BeO2Sr [Cmce, no. 64] by DFT (r2SCAN) -> cell volume V (32 atoms) 366.1 Å³, volume per atom 11.44 Å³
La2Sc4InGa5 [I4/mmm] by DFT (PBEsol) -> conventional cell volume 505.0 Å³, number of formula units Z 2
Al4As3PSi4 [Cm, no. 8] by r²SCAN+D3(BJ) -> volume of the conventional unit cell 513.6 Å³, number of formula units Z 2, volume per atom 21.40 Å³
BC2V3 [C2, no. 5] by DFT (r2SCAN) -> unit cell volume 1342 Å³, number of atoms in the cell 144, volume per atom 9.320 Å³